DFT results

When V2SnPt2Te10 in Cm is calculated with rVV10, the conventional cell volume is 848.5 Å³ and the number of formula units Z is 2. When Ti3Rh6In2Sn in Immm is calculated with MACE-MPA-0 (machine-learned potential), the cell volume V (24 atoms) is 380.2 Å³. We ran PET-OMat-S (machine-learned potential) on SnMg3Pb2S6 in No. 156 and found that its unit cell volume is 262.9 Å³ and its number of formula units Z is 1. We ran PET-OMat-S (machine-learned potential) on ZnIr3W2 in No. 123 and found that its unit cell volume is 89.19 Å³ and its number of formula units Z is 1.